DFT results

At the OFR2 level, AsCu₃ (Pm3̄m, no. 221) shows a unit cell volume (Z = 1) of 50.41 Å³.